First-principles data

r2SCAN+rVV10 gives NiTaCs2Se4 (C2/c) an occupied Se 4p band centre relative to the VBM of -2.88 eV.
r2SCAN+rVV10 gives Na2AgSbCl8 (P2/m) an occupied Cl 3p band centre relative to the VBM of -3.18 eV.
r2SCAN+rVV10 predicts that RbGe3P3 (Pmc21) has an occupied P 3p band centre relative to the VBM of -2.83 eV.
r2SCAN+rVV10 predicts that MnGdCsS3 (Cmcm) has an occupied Mn 3d band centre relative to the VBM of -2.41 eV, a S 3p electron count per atom (filled states) of 4.9 and an occupied S 3p band centre relative to the VBM of -2.21 eV.
r2SCAN+U+rVV10 gives ScCo2KCl8 (C2/m) an occupied Cl 3p band centre relative to the VBM of -2.06 eV.
r2SCAN+rVV10 gives LaTlI (R-3m) an occupied La 4f band centre relative to the VBM of -1.84 eV, an I 5p electron count per atom (filled states) of 5.2 and an occupied I 5p band centre relative to the VBM of -3.99 eV.
r2SCAN+rVV10 gives CuGdBaSe2S (Cmcm) an occupied Cu 3d band centre relative to the VBM of -1.79 eV, a Se 4p electron count per atom (filled states) of 5.0, an occupied Se 4p band centre relative to the VBM of -2.38 eV, a S 3p electron count per atom (filled states) of 5.0 and an occupied S 3p band centre relative to the VBM of -3.29 eV.
r2SCAN+rVV10 predicts that CsRb2LuTe3 (C2/m) has an occupied Lu 4f band centre relative to the VBM of -4.15 eV, a Te 5s electron count per atom (filled states) of 1.8, an occupied Te 5s band centre relative to the VBM of -9.36 eV, a Te 5p electron count per atom (filled states) of 5.0 and an occupied Te 5p band centre relative to the VBM of -0.80 eV.
r2SCAN+rVV10 predicts that CdTl2GeTe4 (I-42m) has an occupied Ge 4s band centre relative to the VBM of -9.30 eV, a Ge 4p electron count per atom (filled states) of 2.5, a Te 5s electron count per atom (filled states) of 1.8, an occupied Te 5s band centre relative to the VBM of -10.84 eV, a Te 5p electron count per atom (filled states) of 4.4 and an occupied Te 5p band centre relative to the VBM of -2.22 eV.
r2SCAN+U+rVV10 predicts that FeTl2Cl4 (P2_1) has an occupied Cl 3p band centre relative to the VBM of -2.68 eV.
r2SCAN predicts that TaCr3Ag2S8 (Pmna) has an occupied S 3p band centre relative to the VBM of -3.47 eV.
r2SCAN+rVV10 gives ThSe2Cl2 (C2/m) an occupied Cl 3p band centre relative to the VBM of -3.69 eV.
r2SCAN gives ZnAg2SiS4 (Pc) an occupied S 3p band centre relative to the VBM of -3.07 eV.
r2SCAN+U gives MnCoTl2Cl6 (P-1) an occupied Mn 3d band centre relative to the VBM of -2.53 eV, a Cl 3p electron count per atom (filled states) of 5.6 and an occupied Cl 3p band centre relative to the VBM of -1.81 eV.
r2SCAN+rVV10 predicts that Tl3NaRb2I6 (C2/m) has an occupied I 5p band centre relative to the VBM of -1.19 eV.
r2SCAN+rVV10 predicts that InCs3I4 (Cmmm) has an occupied I 5p band centre relative to the VBM of -1.25 eV.
r2SCAN predicts that Cu2SrGeSe4 (I222) has an occupied Se 4p band centre relative to the VBM of -3.85 eV.
r2SCAN+rVV10 gives AgYBaTe2S (Cmcm) an occupied Te 5s band centre relative to the VBM of -10.52 eV, a Te 5p electron count per atom (filled states) of 4.9, an occupied Te 5p band centre relative to the VBM of -2.00 eV, a S 3p electron count per atom (filled states) of 5.0 and an occupied S 3p band centre relative to the VBM of -2.98 eV.
r2SCAN+rVV10 gives GdNaTe4 (P4/nbm) an occupied Te 5p band centre relative to the VBM of -3.02 eV.
r2SCAN+rVV10 gives AlCuBrCl3 (P1) an occupied Cl 3p band centre relative to the VBM of -4.11 eV.
r2SCAN+rVV10 gives SrK2GeCl6 (R3) an occupied Cl 3p band centre relative to the VBM of -2.08 eV.
r2SCAN+rVV10 predicts that UY3Tl4Te8 (R-3m) has an occupied U 5f band centre relative to the VBM of -0.11 eV, a Te 5s electron count per atom (filled states) of 1.7, an occupied Te 5s band centre relative to the VBM of -11.35 eV, a Te 5p electron count per atom (filled states) of 4.5 and an occupied Te 5p band centre relative to the VBM of -2.85 eV.
r2SCAN+rVV10 gives Sn3BrCl5 (C2/m) an occupied Cl 3p band centre relative to the VBM of -2.98 eV.
r2SCAN+rVV10 gives bismuth telluride (Bi2Te3) (R3m) an occupied Te 5p band centre relative to the VBM of -2.33 eV.
r2SCAN+rVV10 gives PaNaCsCl6 (P-31c) an occupied Cl 3p band centre relative to the VBM of -4.01 eV.
r2SCAN+rVV10 predicts that AlK2RbSb2 (Ibam) has an occupied Sb 5s band centre relative to the VBM of -8.27 eV, a Sb 5p electron count per atom (filled states) of 4.3 and an occupied Sb 5p band centre relative to the VBM of -1.28 eV.
r2SCAN gives PuCuKS3 (Cmcm) an occupied Pu 5f band centre relative to the VBM of -1.45 eV, a S 3p electron count per atom (filled states) of 4.7 and an occupied S 3p band centre relative to the VBM of -2.81 eV.
r2SCAN+rVV10 predicts that TlIBr5 (P-1) has an occupied Br 4p band centre relative to the VBM of -1.80 eV.
r2SCAN+rVV10 gives CeBaLiSe3 (Cmcm) an occupied Se 4p band centre relative to the VBM of -2.83 eV.
r2SCAN+rVV10 predicts that CeNa2Cs2S4 (C2/m) has an occupied S 3p band centre relative to the VBM of -0.98 eV.